DFT results

We ran r2SCAN on Nb2VC2 in R3m and found that its unit cell volume (hexagonal axes) is 181.1 Å³ and its number of atoms in the cell is 15.